Calculated properties

crystal  symmetry  method  remark  result
LiMgPtP  F-43m  TM  -  volume of the unit cell (16 atoms) 223.1 Å³
CsRb<sub>2</sub>Au<sub>3</sub>SbAs  R3m  PBEsol  -  unit-cell volume (hexagonal axes, 24 atoms) 755.8 Å³; volume per atom 31.49 Å³
Cs<sub>3</sub>NaTe  Pm-3m  PBE  -  volume of the unit cell 412.0 Å³; number of formula units Z 1
ScBC  P6<sub>3</sub>/mmc  r2SCAN  -  conventional cell volume 107.3 Å³; number of atoms in the cell 12
Sr<sub>2</sub>Ru<sub>5</sub>B<sub>4</sub>  Fmmm  r2SCAN  -  unit cell volume (44 atoms) 637.1 Å³
AlB<sub>7</sub>N<sub>8</sub>  Cmm2  GFN1-xTB (tight binding)  -  unit cell volume (Z = 2) 326.8 Å³
SnGe<sub>5</sub>N<sub>8</sub>  F-43m  BEEF-vdW  -  conventional cell volume 610.3 Å³; number of atoms in the cell 56; volume per atom 10.90 Å³
titanium(II) chloride  Fmm2  PET-OMat-S+D3(BJ) (machine-learned potential)  -  cell volume (Z = 4) 228.8 Å³
NaMgSb  P4/nmm  r2SCAN  -  cell volume V (Z = 2) 164.4 Å³
NaAgSe  P4/nmm  PBE  -  unit cell volume 134.0 Å³; number of atoms in the cell 6; volume per atom 22.33 Å³
LaCmCl<sub>6</sub>  P-6  MS0  -  unit cell volume (8 atoms) 208.6 Å³
RbVI<sub>3</sub>  P6<sub>3</sub>/mmc  LDA+U  not the ground state  cell volume (10 atoms) 353.2 Å³; volume per atom 35.32 Å³
NaCoMnSe<sub>3</sub>  P2<sub>1</sub>/m  r2SCAN  -  cell volume V 270.7 Å³; number of atoms in the cell 12; volume per atom 22.56 Å³
NaLaZr<sub>2</sub>O<sub>6</sub>  P4/mmm  PET-MAD-S 1.6 (machine-learned potential)  -  unit-cell volume (10 atoms) 139.7 Å³
PtAu<sub>3</sub>  C2/m  EAM (force field)  -  unit cell volume (8 atoms) 132.1 Å³; volume per atom 16.51 Å³
Sr3Pb4Cu2S8  P-1  r2SCAN  -  unit-cell volume (34 atoms) 849.0 Å³; volume per atom 24.97 Å³